- cubic B6Ni21W2 (#225): r2SCAN meta-GGA unit cell volume (116 atoms) 1121 Å³
- orthorhombic AgAl2MgSr (#44): DFT (PBEsol) conventional cell volume (10 atoms) 228.2 Å³, volume per atom 22.82 Å³
- tetragonal CoCr2Rh9 (#123): r2SCAN meta-GGA volume of the unit cell 161.6 Å³, number of formula units Z 1
- Pb3Bi(PO4)3 (Cc): r²SCAN+D4 volume of the unit cell (Z = 4) 1129 Å³
- orthorhombic AsBe2H2Rb (#63): r2SCAN meta-GGA unit-cell volume 409.4 Å³, number of formula units Z 4, volume per atom 17.06 Å³
- rhombohedral F6RbV (#166): HSE06 hybrid DFT unit cell volume (hexagonal axes, 24 atoms) 398.9 Å³, volume per atom 16.62 Å³
- hafnon (HfO4Si): PET-OMat-S (machine-learned potential) cell volume (24 atoms) 263.3 Å³, volume per atom 10.97 Å³
- tetragonal Ge2InLa2 (#127): r2SCAN meta-GGA unit cell volume (10 atoms) 265.6 Å³
- tetragonal BIr2NiSc (#123): vdW-DF3-opt2 cell volume (5 atoms) 66.19 Å³
- tetragonal CuInSc2 (#123): SG4 conventional cell volume (4 atoms) 77.07 Å³
- Hg2CdZn2Be3Te8 (P-4): r²SCAN+rVV10 unit cell volume 445.9 Å³, number of formula units Z 1, volume per atom 27.87 Å³
- SrSe2 (I4/mmm): WC volume of the unit cell 170.5 Å³, number of formula units Z 2, volume per atom 28.41 Å³
- rhombohedral AgFe4LiO8 (#160): r2SCAN meta-GGA cell volume (hexagonal axes) 456.1 Å³, number of atoms in the cell 42, volume per atom 10.86 Å³
- orthorhombic GaSbTi (#43): MACE-MPA-0 (machine-learned potential) conventional cell volume 433.3 Å³, number of formula units Z 8
- Se2Te (C2): optPBE-vdW (remark: doubtful: it relaxed to a cell whose proportions differ from the given one's by over 8%) unit cell volume (Z = 2) 180.0 Å³
- orthorhombic BaBiCa2Na3Sb2 (#38): DFT (PBEsol) unit-cell volume 550.9 Å³, number of formula units Z 2